DFT results

GGA-PBE run on MgTa2O6 (space group Amm2) finished: conventional cell volume (Z = 2) = 314.0 Å³
r²SCAN run on NdPtSb (space group P63mc) finished: unit cell volume = 146.4 Å³, number of atoms in the cell = 6, volume per atom = 24.40 Å³
revPBE+D3 run on LaVI5O16 (space group P21/c) finished: unit cell volume (Z = 4) = 1419 Å³
MACE-MPA-0 (machine-learned potential) run on CoMnP (space group Pnma) finished: cell volume V = 135.2 Å³, number of formula units Z = 4
r²SCAN run on BaSr3O3 (space group R3m) finished: volume of the unit cell (hexagonal axes, Z = 3) = 581.5 Å³
GGA-PBEsol run on NbMn8Fe3 (space group P3m1) (remark: doubtful) finished: cell volume = 134.5 Å³, number of formula units Z = 1
HSE run on KLa2NbO6 (space group C2/m) finished: cell volume (Z = 4) = 630.0 Å³
r²SCAN run on HfTa2Si2N6 (space group R-3m) finished: unit cell volume (hexagonal axes, Z = 3) = 358.4 Å³
SOGGA run on In3V2NiSe6 (space group P-62m) finished: unit cell volume = 250.3 Å³, number of formula units Z = 1, volume per atom = 20.86 Å³
r²SCAN+U run on Ba3CrO6 (space group Cmc21) finished: unit cell volume = 807.6 Å³, number of atoms in the cell = 40
GGA-PBEsol run on Ni3In2Bi2 (space group C2/m) finished: volume of the unit cell = 265.6 Å³, number of formula units Z = 2
rev-vdW-DF2 run on ZrRh2Zn (space group Fm-3m) finished: cell volume V = 245.9 Å³, number of atoms in the cell = 16
r²SCAN run on Sc2Zr (space group C2/m) finished: volume of the unit cell (Z = 4) = 291.0 Å³
r²SCAN run on CoPdO2 delafossite finished: cell volume (hexagonal axes) = 122.8 Å³, number of formula units Z = 3
GGA-PBEsol run on VPt (space group Pm-3m) finished: unit-cell volume = 29.17 Å³, number of atoms in the cell = 2
r²SCAN run on Y2Ni2Se (space group R-3m) finished: cell volume V (hexagonal axes, Z = 3) = 304.1 Å³
SevenNet-0 (machine-learned potential) run on Cs5AuAsP (space group R3m) finished: cell volume (hexagonal axes, Z = 3) = 1004 Å³, volume per atom = 41.83 Å³
GFN1-xTB (tight binding) run on B4P3Sb (space group Amm2) finished: volume of the unit cell = 209.7 Å³, number of atoms in the cell = 16
GGA-PBEsol run on Cd2HgZnS4 (space group R3m) finished: volume of the conventional unit cell (hexagonal axes) = 562.3 Å³, number of formula units Z = 3, volume per atom = 23.43 Å³
GFN1-xTB (tight binding) run on NbSSe (space group P-6m2) finished: cell volume = 97.44 Å³, number of formula units Z = 2
HSE run on V2Cu (space group P21/m) finished: unit cell volume (Z = 2) = 75.75 Å³
r²SCAN+rVV10 run on BaSrPbCl6 (space group P-31c) finished: cell volume = 611.6 Å³, number of formula units Z = 2
r²SCAN+rVV10 run on Nb2O4BrCl (space group Pmn21) finished: volume of the unit cell = 265.6 Å³, number of formula units Z = 2
HSE run on YMnC (space group P42/mmc) (remark: not the ground state; doubtful) finished: cell volume = 102.9 Å³, number of atoms in the cell = 6
optB88-vdW run on SnPtS2SeTe (space group Cm) finished: cell volume V (12 atoms) = 289.7 Å³, volume per atom = 24.14 Å³
GGA-PBE run on M'-YTaO4 (space group P2/c) finished: cell volume V (12 atoms) = 151.2 Å³
r²SCAN+D3(BJ) run on PdAl3 (space group Pnma) finished: conventional cell volume (16 atoms) = 255.4 Å³, volume per atom = 15.96 Å³
GGA-PBEsol run on MnRu2Ga (space group R-3m) finished: unit cell volume (hexagonal axes) = 155.0 Å³, number of formula units Z = 3
GGA-PBE run on NaLiNb2O6 (space group R3) finished: conventional cell volume (hexagonal axes) = 352.7 Å³, number of formula units Z = 3
PET-OMat-S (machine-learned potential) run on Fe2CTe (space group Pmc21) finished: unit cell volume = 103.0 Å³, number of formula units Z = 2
HSE run on monoclinic double perovskite Sr2InNbO6 finished: unit cell volume (Z = 2) = 266.8 Å³, volume per atom = 13.34 Å³
r²SCAN+U run on K2FeGeO4 (space group C2221) finished: cell volume = 504.6 Å³, number of formula units Z = 4